HSE06 run on melt-quenched amorphous ZrSiO4, B-for-Si substitution (remark: this method missed its lab check; a learned potential made the glass) finished: site-to-site standard deviation of the vertical transition level (0 → -1) relative to the valence band maximum = 0.62 eV
HSE06 run on melt-quenched amorphous Al2HfO5, Mo-for-Al substitution (remark: this method missed its lab check; a learned potential made the glass; often inside a band) finished: site-to-site standard deviation of the vertical transition level (0 → -1) relative to the valence band maximum = 0.27 eV
HSE06 run on melt-quenched amorphous ZrO2, Bi-for-Zr substitution (remark: this method missed its lab check; a learned potential made the glass) finished: site-to-site standard deviation of the vertical transition level (+1 → 0) relative to the valence band maximum = 0.37 eV, site-to-site standard deviation of the vertical transition level (0 → +1) relative to the valence band maximum = 0.30 eV, site-to-site standard deviation of the vertical transition level (0 → -1) relative to the valence band maximum = 0.32 eV, site-to-site standard deviation of the vertical transition level (-1 → 0) relative to the valence band maximum = 0.27 eV, site-to-site standard deviation of the vertical transition level (-2 → -1) relative to the valence band maximum = 0.49 eV
HSE06 run on melt-quenched amorphous La2Hf2O7, C-for-O substitution (remark: this method missed its lab check; a learned potential made the glass) finished: site-to-site standard deviation of the vertical transition level (-2 → -1) relative to the valence band maximum = 0.37 eV
HSE06 run on melt-quenched amorphous LaAlO3, Si-for-O substitution (remark: this method missed its lab check; a learned potential made the glass; only 3 of 6 sites gave a value) finished: site-to-site standard deviation of the vertical transition level (+2 → +1) relative to the valence band maximum = 0.26 eV, site-to-site standard deviation of the vertical transition level (+1 → 0) relative to the valence band maximum = 0.12 eV
HSE06 run on melt-quenched amorphous HfO2, P-for-O substitution (remark: this method missed its lab check; a learned potential made the glass) finished: site-to-site standard deviation of the vertical transition level (0 → +1) relative to the valence band maximum = 0.84 eV, site-to-site standard deviation of the vertical transition level (0 → -1) relative to the valence band maximum = 0.60 eV, site-to-site standard deviation of the vertical transition level (-1 → 0) relative to the valence band maximum = 0.31 eV
HSE06 run on melt-quenched amorphous InGaZnO4, Tl-for-In substitution (remark: this method missed its lab check; a learned potential made the glass; only 3 of 6 sites gave a value) finished: site-to-site standard deviation of the vertical transition level (+1 → 0) relative to the valence band maximum = 0.46 eV